Within PET-OMat-S (machine-learned potential), AgBa2Pd3Zn4 (space group C222) is found to have an energy of formation of -0.43 eV per atom. Within r²SCAN, IrRu2Y3 (space group P4/mmm) is found to have a mean Bader charge (Y) of 1.57 e, a mean Bader charge (Ru) of -1.50 e and a mean Bader charge (Ir) of -1.70 e.